Calculated properties

Calculations on YPt₄Al₃ (#166) with r2SCAN yield a heat of formation of -1.18 eV atom⁻¹.
Calculations on ordered Sc₀.₂₅Ga₀.₅Al₀.₂₅N (#10) with PBEsol yield a heat of formation of -0.90 eV atom⁻¹.
With r2SCAN, we obtain for ordered Cd₀.₄Zn₀.₆S₀.₈Se₀.₂ (#119) a heat of formation of -0.89 eV atom⁻¹.
Calculations on HgGaSeBr (#156) with r²SCAN+rVV10 yield a heat of formation of -0.55 eV atom⁻¹.
Calculations on titanium (#191) with PBEsol yield a heat of formation of 0.00 eV atom⁻¹.
Calculations on Sc₆Zn₅Si (#65) with PET-MAD-S 1.6 (machine-learned potential) yield a heat of formation of -0.50 eV atom⁻¹.
Calculations on RbCr₅Te₈ (#12) with r²SCAN+rVV10 yield a heat of formation of -0.57 eV atom⁻¹.
With r²SCAN+rVV10, we obtain for Li₂CaCeTe₄ (#10) a heat of formation of -1.40 eV atom⁻¹.
With HSE06, we obtain for Cd5S2Te3 (Imm2) a heat of formation of -0.64 eV atom⁻¹.
With HSE06, we obtain for CdBH5 (C2/c) a heat of formation of 0.05 eV atom⁻¹.
With r²SCAN+rVV10, we obtain for Cs₃BiO₄ (#44) a heat of formation of -1.40 eV atom⁻¹.
Calculations on Ca2B5O9Br (Pnn2) with r2SCAN yield a heat of formation of -2.81 eV atom⁻¹.
With r²SCAN+rVV10, we obtain for NaLiPuCl₅ (#15) a heat of formation of -2.25 eV atom⁻¹.
Calculations on Gd3AsSe2 (Immm) with r2SCAN yield a heat of formation of -1.99 eV atom⁻¹.
Calculations on Sc2HfO5 (C2/c) with r2SCAN yield a heat of formation of -3.81 eV atom⁻¹.
Calculations on K₃CoCl₅ (#62) with r²SCAN+U+rVV10 yield a heat of formation of -1.85 eV atom⁻¹.
With PBEsol, we obtain for SrCu₂S₂ (#164) a heat of formation of -0.97 eV atom⁻¹.
Calculations on Ba₂SrFeN₃ (#2) with r2SCAN yield a heat of formation of -0.75 eV atom⁻¹.
Calculations on stannic sulfide (#60) with rSCAN yield a heat of formation of -0.32 eV atom⁻¹. As measured, SnS2 (hexagonal, P-3m1) has a formation enthalpy of -153.6 kJ/mol (298.15 K).
With r²SCAN+U, we obtain for Ti11SiO24 (C2) a heat of formation of -3.26 eV atom⁻¹.
With r2SCAN, we obtain for Th₃Ga₂ (#127) a heat of formation of -0.46 eV atom⁻¹.
Calculations on Sn4SeS3 (Cm) with rVV10 yield a heat of formation of -0.57 eV atom⁻¹.
Calculations on Nb3Ru6InGa2 (Immm) with r2SCAN yield a heat of formation of -0.51 eV atom⁻¹.
With rev-vdW-DF2, we obtain for ordered HfSe₁.₅Te₀.₅ (#8) (remark: doubtful: it includes the strain energy of another functional's geometry) a heat of formation of -1.21 eV atom⁻¹.